Calculated properties

## ReRh2 [Cmcm]
r2SCAN+SOC results
conventional cell volume: 166.6 Å³
number of formula units Z: 4

## KAgBeF5 [No. 15]
r²SCAN results
conventional cell volume (Z = 4): 457.9 Å³
volume per atom: 14.31 Å³

## LaCN2I [No. 11]
PET-OMat-S (machine-learned potential) results
volume of the unit cell (10 atoms): 187.8 Å³

## SrLaNS [No. 160]
r²SCAN results
conventional cell volume (hexagonal axes, 12 atoms): 270.3 Å³

## NbVRh6 [P4/mmm]
r²SCAN results
conventional cell volume (8 atoms): 111.6 Å³

## CaZnOS [No. 156]
MACE-MPA-0 (machine-learned potential) results
cell volume: 70.69 Å³
number of formula units Z: 1

## RuCoAl [No. 63]
r2SCAN+rVV10 results
unit cell volume: 153.6 Å³
number of formula units Z: 4

## InAlSnO5 [P2/m]
r2SCAN+rVV10 results
cell volume (Z = 8): 794.9 Å³

## Na3La2Sb3 [No. 166]
r2SCAN+rVV10 results
unit-cell volume (hexagonal axes, 24 atoms): 709.7 Å³

## Ta8Zn [I4/mmm]
PET-OMat-S (machine-learned potential) results
unit cell volume: 322.1 Å³
number of atoms in the cell: 18

## Al4GaP5 [No. 8]
GGA-PBE results
cell volume V: 417.7 Å³
number of formula units Z: 2
volume per atom: 20.88 Å³

## MgNiO2 [No. 123]
r2SCAN+U results
conventional cell volume: 36.72 Å³
number of formula units Z: 1

## Hf6RuIn2 [P-62m]
r²SCAN results
conventional cell volume: 191.1 Å³
number of atoms in the cell: 9

## Ti3P-type Nb3Si
r²SCAN results
volume of the unit cell: 544.3 Å³
number of atoms in the cell: 32

## Sr5GeAs2 [No. 62]
r²SCAN results
volume of the conventional unit cell (32 atoms): 1100 Å³
volume per atom: 34.36 Å³

## HfZr2MoN4 [P-6m2]
r2SCAN+SOC results
unit-cell volume (Z = 1): 91.04 Å³

## ZnGaAl [No. 107]
r²SCAN results
unit cell volume: 95.22 Å³
number of formula units Z: 2
volume per atom: 15.87 Å³

## CaAgSb [No. 62]
r²SCAN results
unit cell volume: 299.6 Å³
number of atoms in the cell: 12

## Ca2I3Br [C2/m]
r²SCAN results
volume of the conventional unit cell: 954.4 Å³
number of formula units Z: 4

## SrCoCuZn [No. 160]
MACE-MPA-0 (machine-learned potential) results
unit cell volume (hexagonal axes): 249.3 Å³
number of formula units Z: 3
volume per atom: 20.78 Å³

## Cu8SeO3 [F-43m]
vdW-DF3-opt1 results
unit cell volume (48 atoms): 720.6 Å³

## SnGeHfO6 [P312]
revPBE0 results
conventional cell volume (9 atoms): 101.2 Å³

## In3Ga2AlSb6 [No. 25]
GGA-PBEsol results
unit cell volume: 380.3 Å³
number of atoms in the cell: 12
volume per atom: 31.69 Å³

## Sr3Pd4Sb4 [Immm]
r2SCAN+rVV10 results
cell volume (Z = 2): 553.7 Å³